Calculations on Hf3Mn2Al (#123) with r²SCAN yield a unit cell volume (Z = 1) of 99.96 Å³.
Calculations on TiMo3Ru4 (#65) with GGA-PBE yield a volume of the unit cell of 235.7 Å³ and a number of formula units Z of 2.
With r2SCAN+rVV10, we obtain for GeTe3 (#164) a unit cell volume (Z = 3) of 341.9 Å³.
With r²SCAN, we obtain for PdCu5Sn2 (#25) a unit cell volume of 115.2 Å³, a number of atoms in the cell of 8 and a volume per atom of 14.40 Å³.
With PET-MAD-S 1.6+D3(BJ) (machine-learned potential), we obtain for Na2PdAs2 (#63) a unit cell volume of 430.5 Å³ and a number of atoms in the cell of 20.
Calculations on LaSF (lanthanum fluorosulfide) (#166) with r²SCAN yield a unit cell volume (hexagonal axes, 18 atoms) of 420.4 Å³ and a volume per atom of 23.36 Å³.
Calculations on Rb2SrTa2O7 (#139) with r²SCAN yield a conventional cell volume (Z = 2) of 361.0 Å³ and a volume per atom of 15.04 Å³.
With HSE06, we obtain for SrAuSb (#38) a unit-cell volume of 172.4 Å³, a number of formula units Z of 2 and a volume per atom of 28.73 Å³.
Calculations on Cd2Mg3SSe4 (R3m) with r²SCAN yield a cell volume (hexagonal axes) of 797.0 Å³ and a number of formula units Z of 3.
Calculations on Y2Zr2Rh3 (#166) with BEEF-vdW yield a conventional cell volume (hexagonal axes, Z = 3) of 453.9 Å³ and a volume per atom of 21.61 Å³.
Calculations on Ni2B (dinickel boride) (#140) with optB86b-vdW yield a unit cell volume of 104.2 Å³ and a number of formula units Z of 4.
Calculations on Eu2NH2 (P-3m1) with r²SCAN yield a unit cell volume (Z = 1) of 74.35 Å³.
Calculations on ordered Cd0.5Zn0.5Se (#160) with HSE06 yield a unit cell volume (hexagonal axes) of 312.0 Å³ and a number of atoms in the cell of 12.
Calculations on CsMgSb (P63/mmc) with r2SCAN+rVV10 yield a volume of the unit cell of 241.7 Å³ and a number of formula units Z of 2.
With r²SCAN, we obtain for Y6RhS4 (#63) a volume of the unit cell of 998.8 Å³, a number of atoms in the cell of 44 and a volume per atom of 22.70 Å³.
Calculations on C10H4Bi2S2 (P21/c) with HSE06+D3(BJ) yield a cell volume V (36 atoms) of 490.4 Å³.
With TPSS, we obtain for MgV3N (#221) (remark: doubtful) a unit cell volume (Z = 1) of 63.48 Å³ and a volume per atom of 12.70 Å³.
With r2SCAN+U, we obtain for SrNiAl2O6 (#162) a unit cell volume (Z = 1) of 120.4 Å³.
With r²SCAN, we obtain for AgGaMo2O8 (#164) a conventional cell volume of 175.2 Å³ and a number of atoms in the cell of 12.
With r2SCAN+rVV10, we obtain for ZnIn2S4 (zinc indium sulfide) (#122) a unit cell volume of 629.7 Å³ and a number of atoms in the cell of 28.
With MACE-MPA-0 (machine-learned potential), we obtain for K4Ba4AsP3 (P-43m) a unit cell volume of 448.5 Å³ and a number of formula units Z of 1.
With GGA-PBEsol, we obtain for Ag2Cu3 (#139) a conventional cell volume of 134.9 Å³ and a number of formula units Z of 2.
Calculations on α-gallium nitride with GGA-PBEsol yield a volume of the conventional unit cell of 45.49 Å³, a number of atoms in the cell of 4 and a volume per atom of 11.37 Å³.
Calculations on Sr2CaSnO (#123) with LAK yield a conventional cell volume (Z = 1) of 132.3 Å³ and a volume per atom of 26.46 Å³.